* BiMgO3 [R3]: r²SCAN+SOC (remark: The undoped crystal's own electrons and holes change the coefficient by 10 μV/K or more up to 10¹⁸ per cm³ at 900 K, and the second set's often at heavier doping and lower temperature too. Those values hang on the gap, and on giving electrons and holes the same relaxation time. r2SCAN usually makes a gap too narrow. HSE06 gives these bands a gap of 1.97 eV) Seebeck tensor component Saa at 900 K without doping -233 uV/K, intrinsic c-axis thermopower at 900 K -300 uV/K
* Li2FeGeO4 [Pmn21]: r²SCAN+U shifted to the HSE06 gap energy at which direct absorption first reaches 1 per micrometre 3.86 eV, computed absorption threshold measured from the band-gap energy 1.10 eV, energy at which direct absorption first reaches 10 per micrometre 5.38 eV, optical absorption coefficient for vertical transitions at a wavelength of 589 nm 0.00 per μm, ideal PCE at 0.5 μm absorber thickness (direct transitions only) 1.1 %
* ZnTe, Al incorporated on the Zn sublattice adjacent to Cl incorporated on the Te sublattice: DFT-r2SCAN (remark: Al_Zn–Cl_Te can rearrange into a lower defect) binding energy Eb (Al_{Zn}⁺ + Cl_{Te}⁺ → (Al_{Zn}–Cl_{Te})²⁺, > 0 is attractive) -0.19 eV
* Sc4Ni6SnGe3 [Pm]: DFT-PBEsol V/N 15 Å³/atom
* beta-Li3BN2, vacant Li site, site 4e at 0.25 0.51 0.12, in the growth that favours it most: r²SCAN with HSE06 band edges (remark: further charges may be stable) formation energy (charge 0, Fermi level at VBM) 2.27 eV, formation energy (charge -1, Fermi level at VBM) 3.18 eV
* hexagonal Pt2Si: DFT-r2SCAN net spin moment 0.0 μ_B/atom
* KPH [P1], -3% uniaxial strain along [100]: DFT-HSE06 computed electronic band gap 2.6 eV
* MoNi12Zn3 [P4/mmm]: DFT-r2SCAN normalized volume derivative of the magnetic moment, (V/M)(dM/dV) 1.02, bulk modulus 206 GPa